r²SCAN run on Ba2CuGa5 in Cmcm finished: mean Bader basin volume (Ba) = 27.6 Å³, mean Bader basin volume (Cu) = 24.1 Å³, mean Bader basin volume (Ga) = 24.0 Å³
r²SCAN run on CaLa2Pd9 in P4/mmm finished: mean Bader basin volume (Ca) = 11.6 Å³, mean Bader basin volume (La) = 17.9 Å³, mean Bader basin volume (Pd) = 18.8 Å³
r²SCAN run on SrPd2Sn in Pnma finished: mean Bader basin volume (Sr) = 19.3 Å³, mean Bader basin volume (Pd) = 24.3 Å³, mean Bader basin volume (Sn) = 23.0 Å³
r²SCAN run on Ti5Sb3P in P6_3/mcm finished: mean Bader basin volume (Ti) = 11.4 Å³, mean Bader basin volume (Sb) = 27.5 Å³, mean Bader basin volume (P) = 19.0 Å³
r²SCAN run on TiAuGa in P6_3/mmc finished: mean Bader basin volume (Ti) = 11.2 Å³, mean Bader basin volume (Au) = 23.4 Å³, mean Bader basin volume (Ga) = 14.6 Å³
r²SCAN run on Zr5BiP2 in I4/mcm finished: mean Bader basin volume (Zr) = 17.0 Å³, mean Bader basin volume (Bi) = 31.9 Å³, mean Bader basin volume (P) = 21.2 Å³
r²SCAN run on Mg3Ru2PdSn3 in P-62m finished: mean Bader basin volume (Mg) = 5.7 Å³, mean Bader basin volume (Ru) = 23.1 Å³, mean Bader basin volume (Pd) = 26.6 Å³, mean Bader basin volume (Sn) = 23.1 Å³
r2SCAN+rVV10 run on Na3VSe4 in P-43m finished: mean Bader basin volume (Na) = 11.1 Å³, mean Bader basin volume (V) = 10.9 Å³, mean Bader basin volume (Se) = 47.1 Å³